First-principles data

Within r2SCAN, a dilute Pd solute in ε-Ag3Sn (space group Pmmn) (remark: it replaces Ag; with a chemical potential of 0.0 eV for the replaced atom) is found to have a heat of solution from its element of -0.71 eV. Within r2SCAN, a single aluminum impurity atom in cubic Co21Sc2B6 (space group Fm-3m, #225) (remark: it replaces Sc; with a chemical potential of -1.66 eV for the replaced atom) is found to have a heat of solution from its element of -1.20 eV. A dilute Bi solute in Ta2GaC MAX phase (space group P63/mmc) was studied in r2SCAN (remark: it replaces Ga; with a chemical potential of -0.21 eV for the replaced atom), where its heat of solution from its element equals 1.99 eV. A dilute Y_Ir center in rutile iridium oxide was studied in r2SCAN (remark: with a chemical potential of -0.65 eV for the replaced atom), where its heat of solution from its element equals -6.43 eV. Within r2SCAN, a single tungsten impurity atom in vasilite (Pd16S7) (remark: it replaces Pd; with a chemical potential of -0.08 eV for the replaced atom) is found to have a heat of solution from its element of 0.37 eV. A dilute Cu solute in SrPtIn (space group Pnma) was studied in r2SCAN (remark: it replaces Pt; with a chemical potential of -1.48 eV for the replaced atom), where its heat of solution from its element equals 0.26 eV. Within r2SCAN+rVV10, a dilute Cu solute in Nb3Te4 (space group P63/m) (remark: it replaces Nb; with a chemical potential of -0.65 eV for the replaced atom) is found to have a heat of solution from its element of 0.79 eV. Within r2SCAN, a single manganese impurity atom in hexagonal RuMg7Y3 (space group P63/mmc, #194) (remark: it replaces Mg; with a chemical potential of -0.08 eV for the replaced atom) is found to have a heat of solution from its element of 0.28 eV. A single silicon impurity atom in hexagonal Mn6Ge2B (space group P-62m, #189) was studied in r2SCAN (remark: it replaces B; with a chemical potential of -0.89 eV for the replaced atom), where its heat of solution from its element equals -1.16 eV. A dilute Ag solute in L10 CoPt (space group P4/mmm) was studied in r2SCAN (remark: it replaces Co; with a chemical potential of -0.1 eV for the replaced atom), where its heat of solution from its element equals 0.73 eV. Within r2SCAN, a single antimony impurity atom in orthorhombic Al2Sr3Ge2 (space group Immm, #71) (remark: it replaces Ge; with a chemical potential of -1.37 eV for the replaced atom) is found to have a heat of solution from its element of -1.85 eV. Within r2SCAN, a dilute Ba_Ta center in δ-tantalum nitride (space group Fm-3m, #225) (remark: with a chemical potential of -0.6 eV for the replaced atom) is found to have a heat of solution from its element of 0.82 eV. A single gold impurity atom in beta-dimolybdenum nitride was studied in r2SCAN (remark: it replaces Mo; with a chemical potential of 0.0 eV for the replaced atom), where its heat of solution from its element equals 1.92 eV. Within r2SCAN, a single manganese impurity atom in hexagonal tantalum diboride (remark: it replaces Ta; with a chemical potential of -1.32 eV for the replaced atom) is found to have a heat of solution from its element of -0.67 eV.